compound  space group  theory  remark  Pugh's ductility index (B/G)  longitudinal acoustic velocity [km/s]  transverse sound velocity [km/s]  mean acoustic wave velocity [km/s]  T_D [K]  κ_min [W/(m·K)]
ScPdAu  No. 107  r2SCAN meta-GGA  metallic, and in good metals electrons carry most of the heat  3.06  4.16  1.98  2.23  256  0.67
FeAsO4 (ferric arsenate)  No. 74  r²SCAN+U  -  1.81  6.38  3.60  4.00  502  1.3
RbGaS2  C2/c  r²SCAN+rVV10  -  1.96  4.07  2.24  2.50  251  0.54
Zn3GaCr8S16  R3m  r2SCAN meta-GGA  metallic, and in good metals electrons carry most of the heat  1.97  6.13  3.38  3.76  429  1.0
YHfRh2  P4/mmm  r2SCAN meta-GGA  metallic, and in good metals electrons carry most of the heat  3.76  4.38  1.94  2.19  247  0.66
CsMnGa2(PO4)3·2H2O  C2/c  r²SCAN+U  -  2.27  5.83  3.07  3.44  449  1.3
YSe3  Cmcm  r²SCAN+rVV10  metallic, and in good metals electrons carry most of the heat  1.77  4.10  2.32  2.58  270  0.60
Y2CoRhZn  No. 44  r2SCAN meta-GGA  metallic, and in good metals electrons carry most of the heat  2.82  4.47  2.20  2.47  274  0.69
AlIr2O6  No. 150  r2SCAN meta-GGA  metallic, and in good metals electrons carry most of the heat  2.03  6.77  3.69  4.11  571  1.7